Calculated properties

compound; symmetry; case; method; result
In3Pd2Sr; Cmcm; -; r2SCAN; "ħω_p (intraband, unscreened) 4.35 eV; minimum unscreened ħω_p over polarizations 3.45 eV; lowest plasmon frequency 11.30 eV; −ε′/ε″ (633 nm) 0.27; solar-weighted absorptance of an optically thick sample 39 %; luminous transmittance T_lum for a 10 nm thin film 29 %"
HfSi5N8; I-4; biaxial ε_∥ = +3%, (001) plane; G0W0+BSE; refractive index at λ = 589 nm from the Bethe–Salpeter equation 2.305